compound & functional & remark & thermal conductivity κ at 100 K [W/mK] & thermal conductivity κ at 150 K [W/mK] & thermal conductivity κ at 200 K [W/mK] & thermal conductivity κ at 250 K [W/mK] & thermal conductivity κ at 400 K [W/mK] & thermal conductivity κ at 500 K [W/mK] \\
\hline
glassy zirconium-titanium-silicon-phosphorus (51 at.% Zr, 16 at.% Ti, 28 at.% Si and 5 at.% P) & DFT (r2SCAN) & a learned potential made the glass; this method failed its lab check & 1.57 & 2.23 & 2.85 & 3.46 & 5.28 & 6.52 \\
amorphous Mo58Cu23Zr19 & DFT (r2SCAN) & a learned potential made the glass; this method failed its lab check & 2.41 & 3.43 & 4.40 & 5.36 & 8.22 & 10.2 \\